* K3CeY2Se6 (C2/m): r2SCAN+rVV10 electron m* at 7° relative to the c axis 1.4 m0, conduction-band effective mass normal to that direction 1.3 m0